Calculated properties

r2SCAN run on V3CoIr6 (P21/m) finished: shortest Co–Ir bond length = 2.57 angstrom, shortest V–Ir bond length = 2.59 angstrom, Ir–Ir nearest-neighbor distance = 2.64 angstrom
r2SCAN run on fcc NpH2(110) surface, terminated by half a layer of NpH2 over NpH2 finished: surface formation energy = 0.98 J m⁻²
r2SCAN run on CaHf2Pd9 (P4/mmm, no. 123) finished: Hf quadrupolar coupling constant C_Q (absolute value) = 56.9 MHz, highest pure quadrupole resonance frequency of hafnium = 12.2 MHz
r2SCAN run on Li4WO5 (P-1, no. 2) finished: electron effective mass m_e* at 29° from the (001) normal = 2.4 mₑ, m_e* at 22° from a = 3.7 mₑ, conduction-band effective mass at 28° to the b direction = 5.1 mₑ
r2SCAN run on Si(110)/NiSi2(110) heterointerface with P atoms occupying Si sites, 1.59×10¹⁴ cm⁻² (remark: a nearly equal site gives another shift; an idealized interface; this method failed its lab check) finished: segregation energy relative to bulk silicon = -0.52 eV, segregation energy E_seg from the NiSi2 interior = -0.81 eV, partitioning energy (bulk NiSi2 minus bulk Si) = 0.29 eV, dopant-induced shift of the electron Schottky barrier = -0.27 eV
DD-r2SCANH run on cristobalite-type BPO4 finished: energy by which the lowest direct gap exceeds the band gap with the DD-r2SCANH functional = 0.25 eV
r2SCAN run on Sc3NiPt2In3 (P-62m) finished: ρ_a(300 K) = 64 uOhm cm, c-axis resistivity at 300 K = 21 uOhm cm
r2SCAN run on CuAu-type NiPt finished: density ρ = 15.94 g/cm^3, E_hull (compound itself excluded from the hull) = -21 meV/atom, electronic DOS g(E_F) = 1.00 per eV per atom
r2SCAN run on HgTeO3 (P-1, no. 2) finished: atomic volume = 15.9 A^3/atom
HSE06+D3(BJ) run on C10H6Cl2CuI4N2 (P-1, no. 2) (remark: doubtful: it includes the strain energy of another functional's geometry) finished: ΔE_f = -0.05 eV/atom
HSE06 run on TiGeO4 (I-4m2) finished: calculated direct gap E_g^dir = 4.30 eV
r2SCAN run on Na4MgGe2Se6(001) surface (C2, no. 5), terminated by half a layer of Na over Se, from the bulk band edges finished: conduction band minimum below the vacuum level = 1.46 eV
r2SCAN with HSE06 band edges run on alpha-AlAsO4, Mg_Al, defect formation energy minimized over growth conditions (remark: further charges may be stable) finished: formation energy with the Fermi level at midgap = 1.40 eV
r2SCAN+rVV10 run on Rb2ReI2Cl4 (C2/m, no. 12) finished: rubidium 4p occupation number per atom = 6.0, centre of gravity of the occupied Rb 4p states with respect to the top of the valence band = -9.87 eV, rhenium 5d occupation number per atom = 5.2, centre of gravity of the occupied Re 5d states with respect to the top of the valence band = -2.78 eV, iodine 5p occupation number per atom = 5.4, centre of gravity of the occupied I 5p states with respect to the top of the valence band = -1.42 eV
r2SCAN run on La2Cu3Ga4Ge (P-4m2, no. 115) finished: Re ε_r at 633 nm wavelength = -3.8, optical dielectric constant (imaginary part, 633 nm) = 22
r2SCAN run on TiCoIrGa (F-43m, no. 216) finished: density of states at the Fermi level with spin-orbit coupling = 0.31 per eV per atom
PBEsol run on Rb2CaZnF6 (Fm-3m, no. 225) finished: ΔE_f = -3.02 eV/atom
r2SCAN run on Pd4PtAu4 (I4/mmm, no. 139) finished: absorptive part of the interband relative permittivity at 0.5 eV = 54, absorptive part of the interband relative permittivity at 0.75 eV = 46, absorptive part of the interband relative permittivity at 1 eV = 38, absorptive part of the interband relative permittivity at 1.25 eV = 29, absorptive part of the interband relative permittivity at 1.5 eV = 23, absorptive part of the interband relative permittivity at 2 eV = 16
r2SCAN run on CuSc2SbO6 (R3, no. 146) finished: shortest Sb–O bond length = 1.96 angstrom, shortest Cu–O bond length = 2.01 angstrom, shortest Sc–O bond length = 2.07 angstrom
r2SCAN run on Ga4AlP5 (I-4, no. 82), keeping the Ga4AlAs5 lattice finished: calculated energy gap = 1.67 eV
r2SCAN run on Zr3Fe2Si4 (C2/m, no. 12) finished: zirconium 4d occupation number per atom = 3.2, centroid of the occupied Zr 4d PDOS (E_F = 0) = -2.63 eV, iron 3d occupation number per atom = 7.0, centroid of the occupied Fe 3d PDOS (E_F = 0) = -2.20 eV, silicon 3p occupation number per atom = 3.0, centroid of the occupied Si 3p PDOS (E_F = 0) = -3.78 eV
r2SCAN run on brownmillerite Ca2Al2O5 finished: calculated energy gap of the non-polar reference = 3.78 eV
r2SCAN run on Ti4AuC2P (P-6m2, no. 187) finished: density of states at the Fermi energy = 0.65 per eV per atom
r2SCAN run on Ca4IrPd (C2/c, no. 15) finished: reflectance at a wavelength of 450 nm = 40 %, reflectance at a wavelength of 550 nm = 49 %, reflectance at a wavelength of 633 nm = 52 %, reflectance at a wavelength of 650 nm = 52 %